Computed values

formula; symmetry; system; method; result
LiTiRhPb; #216; -; r2SCAN meta-GGA; "min. optical phonon freq. at Γ (imag. as negative) 161.4 cm⁻¹; average ε∞ 21.19; long-wavelength index of refraction (isotropic average) 4.604; refractive index difference ne − no 0.000"
Zn3BeS4; #121; 600 K; r2SCAN meta-GGA; "phonon thermal conductivity (κph) 8.2 W/(m·K); isotopically pure lattice thermal conductivity 8.4 W/(m·K); lattice thermal conductivity at a grain size of 100 nm 3.9 W/(m·K); lattice heat diffusivity 3.7 mm²/s; constant-volume volumetric heat capacity ρc_v 2.19 MJ/(m³ K); heat-capacity-weighted phonon–phonon linewidth in per cent of frequency 2.0"